compound, symmetry, system, method, remark, result
B1 Mg1 Si1, R3m, -, r²SCAN, -, states at the Fermi level 0.17 per eV per atom
SrCu4As2, R-3m, "(10-14) surface, ending in Cu over Cu and SrAs2", r²SCAN, -, work function 3.75 eV
In1 P1 S3 Zn3, R3m, temperature: 300, r²SCAN+rVV10, -, lattice thermal conductivity along c at 300 K by the Boltzmann equation in r2SCAN 18.74 W/(m K)
La2 Lu1 Ni9, R3̄m, -, SevenNet-0 (machine-learned potential), -, formation energy -0.35 eV per atom
C1 Co2 Cu1 Sc1, P4/mmm, -, SevenNet-l3i5 (machine-learned potential), -, volume 11.4 Å³ per atom
Ga3 La2 Ni1 Pt4, P4̄m2, -, r²SCAN, -, Poisson ratio 0.39; density 11.6 g/cm³; hydrostatic bulk modulus 135 GPa
Co2Sn3Se3, R-3, -, r²SCAN, -, electron density of states mass 2.6 m_e; effective density of conduction states at 300 K 1e+20 per cm³; distance to the next conduction band 0.00 eV; hole mass 0.25 m_e; hole density of states mass 0.22 m_e; effective density of valence states at 300 K 2.7e+18 per cm³
C13H14Cl2N2Pb, P21/m, "(001) surface, ending in 2 H over 2 H and Cl", r²SCAN+rVV10, -, surface energy 0.14 J/m²
Ga2B4N3P3, P3m1, -, HSE06, -, formation energy -0.22 eV per atom
Cd1 Hg3 S1 Te3, R3m, -, r²SCAN, without LO-TO splitting, highest zone-center phonon 240 cm⁻¹
Nb1 Ni2 Pd1 Si4, Pm, -, r²SCAN, -, reflectance at 589 nm 50.33 %; refractive index at 589 nm 3.459; extinction coefficient at 589 nm 2.823; refractive index at 193 nm 2.019; extinction coefficient at 193 nm 2.481
K2ZnPH, P21/m, -, r²SCAN shifted to the HSE06 gap, -, refractive index at 589 nm (at 9° from c) 2.24; refractive index at 589 nm (nearly perpendicular to the bc plane) 2.35; refractive index at 589 nm (along b) 2.85